Ba3Ta2O8 (R-3m), (01-12) surface, ending in O over Ba, from the bulk band edges by r²SCAN -> valence band maximum below the vacuum level 5.79 eV
zinc titanium nitride (I-42d), (1 0 1) surface, terminated by a half-occupied layer of N over Zn, from the bulk band edges by r²SCAN -> valence band maximum below the vacuum level 6.21 eV
Cu2MgSiTeSe3 (Cm), (0 0 1) surface, terminated by a half-occupied layer of Cu over TeSe, from the bulk band edges by r²SCAN -> valence band maximum below the vacuum level 4.73 eV
rubidium hypophosphite (Pnma), (1 0 0) surface, terminated by H over RbPO2, from the bulk band edges by HSE06 -> valence band maximum below the vacuum level 6.84 eV
Ba3Fe2PtO9 (P63mc), (10-10) surface, ending in half a plane of Ba2Fe2 over O, from the bulk band edges by HSE06 -> valence band maximum below the vacuum level 4.50 eV
CaTi2O5 (Pbam), (0 1 0) surface, terminated by a half-occupied layer of Ti2O2 over O, from the bulk band edges by r²SCAN -> valence band maximum below the vacuum level 7.92 eV
RbSbBrF3 (P-1), (1 -1 0) surface, terminated by F over Sb, from the bulk band edges by HSE06 -> valence band maximum below the vacuum level 6.74 eV
ordered AlTe0.5Se0.5, freestanding sheet by HLE17 (remark: doubtful) -> valence band maximum below the vacuum level 7.03 eV
MgZrNi2Bi2 (I-42d), (1 1 0) surface, 10.9 Å film by HSE12s -> valence band maximum below the vacuum level 3.98 eV
Cs2GeI4 (I4/mmm), (1 0 0) surface, 14.5 Å film by r²SCAN -> valence band maximum below the vacuum level 4.88 eV
Ba3TeS2 (P-3m1), (10-10) surface, ending in Ba (out of BaS) over S (out of BaS) and BaTe, from the bulk band edges by HSE06 -> valence band maximum below the vacuum level 2.68 eV
Ba3Rh(CN)3 (P63/m), (0001) surface, terminated by Ba3Rh(CN)3 over Ba3Rh(CN)3, from the bulk band edges by HSE06 -> valence band maximum below the vacuum level 2.47 eV
LuTaO4 (I41/a), (101) surface, ending in O over Lu, from the bulk band edges by HSE06 -> valence band maximum below the vacuum level 6.70 eV
ordered Ga0.2Al0.8P0.8As0.2 (Imm2), (1 0 0) surface, 5.8 Å film by r²SCAN -> valence band maximum below the vacuum level 5.65 eV
ordered Bi2Se0.5S2.5 (C2/m), (2 0 1) surface, terminated by a half-occupied layer of Se over S, from the bulk band edges by HSE06 -> valence band maximum below the vacuum level 5.97 eV
MnTiS4 (P2/m), (0 0 1) surface, terminated by 2 S over MnTi, from the bulk band edges by HSE06 -> valence band maximum below the vacuum level 6.09 eV
Li4IrO4 (I4/m), (1 1 0) surface, 10.1 Å film by r²SCAN+D3(BJ)-ATM (remark: not the ground state) -> valence band maximum below the vacuum level 4.50 eV
AgCd2GaS4 (I-42m), (1 1 0) surface, terminated by AgGaS2 over S, from the bulk band edges by HSE06 -> valence band maximum below the vacuum level 6.58 eV
Sc2Se3, sheet, two layers, parallel, Se over a deeper Se by mTASK -> valence band maximum below the vacuum level 6.87 eV
La2NSeF (C2/m), (1 1 0) surface, 11.4 Å film by PBEsol -> valence band maximum below the vacuum level 4.52 eV
Cd2InAsS2 (Imm2), (0 1 0) surface by r²SCAN -> valence band maximum below the vacuum level 5.43 eV
InAlVF6 (P312), (0001) surface, terminated by a half-occupied layer of In over 3 F, from the bulk band edges by r²SCAN+U -> valence band maximum below the vacuum level 4.25 eV
barium ditelluride (I4/mcm), (1 1 2) surface, terminated by Te over Ba2Te2, from the bulk band edges by r²SCAN+rVV10 -> valence band maximum below the vacuum level 3.96 eV
ordered Mg0.75Hg0.25Se (Pmn21), (1 1 0) surface, terminated by HgSe over MgSe, from the bulk band edges by r²SCAN+rVV10 -> valence band maximum below the vacuum level 6.37 eV
Pb3SeTe2 (Pmmn), (010) surface, 9.5 Å film by SG4 -> valence band maximum below the vacuum level 4.48 eV
Ho2Zn(SO4)2(TeO3)2 (P-1), (0 0 1) surface, terminated by a half-occupied layer of Zn over O, from the bulk band edges by r²SCAN (remark: 4f levels left out) -> valence band maximum below the vacuum level 6.52 eV
lanthanum tantalate (I41/a), (1 0 1) surface, 9.7 Å film by PBEsol -> valence band maximum below the vacuum level 5.27 eV
3R-copper indium oxide, (01-15) surface, terminated by a half-occupied layer of InO2 over Cu, from the bulk band edges by r²SCAN -> valence band maximum below the vacuum level 5.51 eV
monoclinic silicon pyrophosphate (P21/c), (1 0 0) surface, terminated by 2 O over O and O, from the bulk band edges by HSE06 -> valence band maximum below the vacuum level 10.27 eV
Bi2In4O9 (Pbam), (1 0 0) surface by r²SCAN -> valence band maximum below the vacuum level 4.95 eV
ordered CdGe0.5Si0.5P2 (I-4), (0 0 1) surface, terminated by a half-occupied layer of P over CdSi, from the bulk band edges by HSE06 -> valence band maximum below the vacuum level 6.01 eV
HfGeO4 (P4/nbm), (100) surface, 12.7 Å film by HSE06 -> valence band maximum below the vacuum level 8.65 eV